{"compound": "Sc8Se3Te", "space_group": "P3m1", "method": "PBE+D3(BJ)", "unit cell volume [Å³]": 270.1, "number of formula units Z": 1}
{"compound": "ThGeF8", "space_group": "Cmcm", "method": "r²SCAN+rVV10", "unit cell volume [Å³]": 541.6, "number of atoms in the cell": 40, "volume per atom [Å³]": 13.54}
{"compound": "monoclinic Mn₃O₅(OH)", "space_group": "Cm", "method": "r²SCAN+U", "unit cell volume [Å³]": 185.4, "number of atoms in the cell": 20, "volume per atom [Å³]": 9.270}
{"compound": "NaCaLaCl6", "space_group": "P3", "method": "r2SCAN", "unit cell volume (Z = 1) [Å³]": 213.1, "volume per atom [Å³]": 23.68}
{"compound": "tetragonal CrNi", "space_group": "P4/mmm", "method": "PET-OMat-S (machine-learned potential)", "unit cell volume [Å³]": 22.09, "number of formula units Z": 1, "volume per atom [Å³]": 11.04}
{"compound": "monoclinic Mn₂F₇", "space_group": "C2/m", "method": "r²SCAN+U", "unit cell volume (Z = 4) [Å³]": 478.4, "volume per atom [Å³]": 13.29}
{"compound": "rhombohedral Cd₄ZnTe₅", "space_group": "R3m", "method": "r²SCAN+rVV10", "unit cell volume (hexagonal axes) [Å³]": 999.6, "number of formula units Z": 3, "volume per atom [Å³]": 33.32}
{"compound": "trigonal Zn₃Be₃Se₅Te", "space_group": "P3m1", "method": "PET-OMAD-S (machine-learned potential)", "unit cell volume (Z = 1) [Å³]": 245.7, "volume per atom [Å³]": 20.48}